DFT results

Calculations on ZrSnO4 (Cmmm) with ensemble Monte Carlo (on r2SCAN's valleys corrected by HSE06) yield a drift velocity of electrons at 100 kV/cm of 1.07 10⁷ cm/s.